Computed values

Calculations on NNaSe3 (space group R-3c, no. 167) with DFT-PBEsol yield a DOS near E_F (about ±0.2 eV) of 0.715 states/eV per atom.
With DFT-r2SCAN, we obtain for In8RhY2 (space group P4/mmm, no. 123) a ΔE_f of -0.54 eV/atom.